Calculated properties

crystal & space group & theory & result \\
\hline
Ga1 P1 Pt5 & P4/mmm & PBEsol & unit cell volume 104.1 Å³; number of atoms in the cell 7 \\
Au2 Ca1 Sn2 & I4/mmm & HISS & unit cell volume (10 atoms) 244.6 Å³ \\
ordered In$_{0.75}$Ga$_{0.125}$Al$_{0.125}$N & Pm & PBE & unit cell volume (16 atoms) 237.5 Å³ \\
titanium disulfide & P-3m1 & r2SCAN & unit cell volume 120.2 Å³; number of atoms in the cell 3 \\
ordered Hf$_{0.5}$Zr$_{0.25}$Ti$_{0.25}$N & P3m1 & PBEsol & unit cell volume (8 atoms) 88.05 Å³ \\
Ge1 Si7 & Cm & PET-OMat-S (machine-learned potential) & unit cell volume 332.2 Å³; number of formula units Z 2 \\
ordered Mg$_{0.5}$Zn$_{0.5}$S & R3m & PBEsol+D3(BJ) & unit cell volume (hexagonal axes) 248.9 Å³; number of atoms in the cell 12 \\
SnPbSi4Ge6 & C2 & PET-OMat-S (machine-learned potential) & unit cell volume 591.4 Å³; number of atoms in the cell 24 \\
Pb2 S1 Se1 Sn1 Te1 & Cmcm & MACE-MPA-0 (machine-learned potential) & unit cell volume 732.7 Å³; number of atoms in the cell 24; volume per atom 30.53 Å³ \\
Ti$_2$CGe MAX phase & - & r2SCAN & unit cell volume (8 atoms) 106.3 Å³ \\
Co1 Cu2 In1 Sn8 & I4/mmm & r2SCAN & unit cell volume 562.0 Å³; number of formula units Z 2 \\
copper indium telluride & I-42d & LDA & unit cell volume (16 atoms) 469.0 Å³ \\